We ran DFT-r2SCAN on Mg3N2 in P-3m1 and found that its ε(0) is 21.2.
We ran DFT-PBE on InSc3N4 in C2/m (at 3 GPa) and found that its ε(0) is 46.3.
We ran PBE+D3 on NaI in Fm-3m and found that its ε(0) is 7.6. In the lab, it shows a static permittivity of 7.28 (NaCl type).
We ran DFT-r2SCAN on lithium barium fluoride (LiBaF3) in Pm-3m and found that its ε(0) is 13.1. As measured, LiBaF3 (Pm-3m) has a static permittivity of 11.71 (cubic).
We ran DFT-r2SCAN on Be7GeN6 in R-3m and found that its ε(0) is 16.0.
We ran DFT-r2SCAN on Na2ZnSnO4 in P2/m and found that its ε(0) is 10.5.
When Rb4ICl3 in Pm-3m is calculated with DFT-PBE, the ε(0) is 8.1.
We ran PBE+D3(BJ) on tetragonal bismuthyl bromide in P4/nmm (remark: doubtful) and found that its ε(0) is 40.1.
When NbBiK2O6 in Fm-3m (cell parameters taken from K2TaNbO6) is calculated with DFT-PBEsol (remark: doubtful), the ε(0) is 24.6.
We ran DFT-r2SCAN on Cu2YLuS4 in P3m1 and found that its ε(0) is 13.8.
When CuAu-ordered AlGaN2 (biaxially strained by +3% in the (110) plane) is calculated with DFT-PBEsol, the ε(0) is 9.8.
We ran DFT-r2SCAN on LuAlF6 in Pca21 and found that its ε(0) is 5.4.